DFT results

r²SCAN run on NdBO3 [Pnma], at 600 K finished: median free path (heat carriers) = 6.4 nm, median speed (heat carriers) = 3.0 km/s, median lifetime (heat carriers) = 2.1 ps
r²SCAN run on TlSmW2O8 [C2/c], at 600 K finished: median free path (heat carriers) = 1.6 nm, median speed (heat carriers) = 1.6 km/s, median lifetime (heat carriers) = 1.2 ps
r²SCAN run on LiSrN [P42/mmc], at 300 K finished: median free path (heat carriers) = 35 nm, median speed (heat carriers) = 2.8 km/s, median lifetime (heat carriers) = 14 ps
r²SCAN run on Na2SrV4O12 [P4/nbm], at 300 K finished: median free path (heat carriers) = 12 nm, median speed (heat carriers) = 2.4 km/s, median lifetime (heat carriers) = 5.4 ps
r²SCAN run on MgGeB2O6 [C2/c], 600 K finished: median free path (heat carriers) = 31 nm, median speed (heat carriers) = 5.0 km/s, median lifetime (heat carriers) = 5.3 ps
r²SCAN run on stibiocolumbite (NbSbO4), 600 K finished: median free path (heat carriers) = 1.8 nm, median speed (heat carriers) = 2.1 km/s, median lifetime (heat carriers) = 1.1 ps
r2SCAN+rVV10 run on PdSe2O5 [C2/c], 300 K finished: median free path (heat carriers) = 25 nm, median speed (heat carriers) = 2.1 km/s, median lifetime (heat carriers) = 11 ps
r2SCAN+rVV10 run on K2NaInAs2 [Ibam], at 300 K finished: median free path (heat carriers) = 19 nm, median speed (heat carriers) = 1.9 km/s, median lifetime (heat carriers) = 9.1 ps
r2SCAN+rVV10 run on BaP2 [P21/c], at 300 K finished: median free path (heat carriers) = 7.1 nm, median speed (heat carriers) = 1.7 km/s, median lifetime (heat carriers) = 4.4 ps
r²SCAN run on 15R-SiC, 600 K finished: median free path (heat carriers) = 130 nm, median speed (heat carriers) = 7.0 km/s, median lifetime (heat carriers) = 17 ps
r²SCAN run on CrAlPtO6 [P4_2nm], 300 K finished: median free path (heat carriers) = 130 nm, median speed (heat carriers) = 4.0 km/s, median lifetime (heat carriers) = 29 ps
r²SCAN run on Ba4Ti3O10 [Fmm2], at 300 K finished: median free path (heat carriers) = 24 nm, median speed (heat carriers) = 2.9 km/s, median lifetime (heat carriers) = 8.6 ps